* Pt2TiO6 in Pbcn: r²SCAN+U mean linear thermal expansion at 300 K in the full quasi-harmonic approximation by r2SCAN+U 4.2 10⁻⁶/K, share of the positive part of the expansion at 300 K that modes with a negative Grüneisen parameter cancel, by r2SCAN+U 0.00 %, ratio of the lattice thermal conductivity to the linear expansion at 300 K in r2SCAN+U 6.72 MW/m